Calculated properties

When CaF2 [Fm-3m] is calculated with DFT (PBEsol), the lowest optical phonon at the zone centre (negative if imaginary) is 254.0 cm⁻¹, the mean lattice thermal conductivity at 300 K is 9.521 W/(m K) and the mean lattice thermal conductivity at 300 K with a single isotope of each element is 9.569 W/(m K). When it is measured, the thermal conductivity is 9.7 W/(m K) (fluorite, 300 K). When aluminium thiophosphate [I4̄] is calculated with DFT (PBEsol), the lowest optical phonon at the zone centre (negative if imaginary) is 100.6 cm⁻¹, the mean lattice thermal conductivity at 300 K is 5.792 W/(m K), the lattice thermal conductivity across the c axis at 300 K is 5.401 W/(m K), the lattice thermal conductivity along the c axis at 300 K is 6.575 W/(m K), the mean lattice thermal conductivity at 300 K with a single isotope of each element is 5.834 W/(m K) and the mean electronic relative permittivity is 5.456.